First-principles data

BaMgGaAl$_{2}$ intermetallic (Imm2)
functional: DFT (r2SCAN)
remark: metallic, and in good metals electrons carry most of the heat
bulk over shear modulus: 1.27
longitudinal sound speed: 5.09 km/s
transverse sound speed: 3.15 km/s
mean sound speed: 3.48 km/s
Debye temperature: 357 K
minimum lattice thermal conductivity: 0.75 W/(m K)

titanium sulfide (TiS) (P$\bar{6}$m2)
functional: DFT (r2SCAN)
remark: metallic, and in good metals electrons carry most of the heat
bulk over shear modulus: 1.40
longitudinal sound speed: 8.08 km/s
transverse sound speed: 4.89 km/s
mean sound speed: 5.40 km/s
Debye temperature: 654 K
minimum lattice thermal conductivity: 1.6 W/(m K)

NiNb4S8 (P63/mmc)
functional: DFT (r2SCAN)
remark: metallic, and in good metals electrons carry most of the heat
bulk over shear modulus: 1.37
longitudinal sound speed: 5.65 km/s
transverse sound speed: 3.43 km/s
mean sound speed: 3.80 km/s
Debye temperature: 432 K
minimum lattice thermal conductivity: 1.0 W/(m K)

antiperovskite Sc$_{3}$TlC
functional: DFT (r2SCAN)
remark: metallic, and in good metals electrons carry most of the heat
bulk over shear modulus: 1.17
longitudinal sound speed: 6.00 km/s
transverse sound speed: 3.80 km/s
mean sound speed: 4.18 km/s
Debye temperature: 469 K
minimum lattice thermal conductivity: 1.1 W/(m K)

Sc$_{5}$As$_{2}$Te$_{2}$ (Cmce)
functional: DFT (r2SCAN)
remark: metallic, and in good metals electrons carry most of the heat
bulk over shear modulus: 1.71
longitudinal sound speed: 4.87 km/s
transverse sound speed: 2.79 km/s
mean sound speed: 3.10 km/s
Debye temperature: 330 K
minimum lattice thermal conductivity: 0.74 W/(m K)

hafnium zirconium ruthenium silicide (HfZr$_{2}$Ru$_{5}$Si$_{2}$) (P4/mbm)
functional: DFT (r2SCAN)
remark: metallic, and in good metals electrons carry most of the heat
bulk over shear modulus: 1.84
longitudinal sound speed: 6.21 km/s
transverse sound speed: 3.48 km/s
mean sound speed: 3.88 km/s
Debye temperature: 461 K
minimum lattice thermal conductivity: 1.2 W/(m K)

V$_{4}$MoFe$_{3}$ intermetallic (Pmmm)
functional: DFT (r2SCAN)
remark: metallic, and in good metals electrons carry most of the heat
bulk over shear modulus: 1.53
longitudinal sound speed: 5.85 km/s
transverse sound speed: 3.46 km/s
mean sound speed: 3.83 km/s
Debye temperature: 483 K
minimum lattice thermal conductivity: 1.3 W/(m K)

HfTa$_{3}$Mn$_{8}$ intermetallic (P3m1)
functional: DFT (r2SCAN)
remark: metallic, and in good metals electrons carry most of the heat
bulk over shear modulus: 0.97
longitudinal sound speed: 4.63 km/s
transverse sound speed: 3.05 km/s
mean sound speed: 3.34 km/s
Debye temperature: 408 K
minimum lattice thermal conductivity: 1.0 W/(m K)

Sr$_{4}$GeTe$_{5}$ (I4)
functional: r2SCAN+rVV10
bulk over shear modulus: 1.70
longitudinal sound speed: 3.60 km/s
transverse sound speed: 2.06 km/s
mean sound speed: 2.29 km/s
Debye temperature: 208 K
minimum lattice thermal conductivity: 0.40 W/(m K)

La$_{3}$Zn$_{2}$In intermetallic (P4/mmm)
functional: DFT (r2SCAN)
remark: metallic, and in good metals electrons carry most of the heat
bulk over shear modulus: 2.08
longitudinal sound speed: 3.51 km/s
transverse sound speed: 1.90 km/s
mean sound speed: 2.12 km/s
Debye temperature: 208 K
minimum lattice thermal conductivity: 0.44 W/(m K)

HfNiRhGa intermetallic (F$\bar{4}$3m)
functional: DFT (r2SCAN)
remark: metallic, and in good metals electrons carry most of the heat
bulk over shear modulus: 4.24
longitudinal sound speed: 4.61 km/s
transverse sound speed: 1.95 km/s
mean sound speed: 2.21 km/s
Debye temperature: 269 K
minimum lattice thermal conductivity: 0.79 W/(m K)

titanium copper arsenide (TiCuAs$_{2}$) (P4/nmm)
functional: DFT (r2SCAN)
remark: metallic, and in good metals electrons carry most of the heat
bulk over shear modulus: 2.29
longitudinal sound speed: 5.12 km/s
transverse sound speed: 2.69 km/s
mean sound speed: 3.01 km/s
Debye temperature: 359 K
minimum lattice thermal conductivity: 0.94 W/(m K)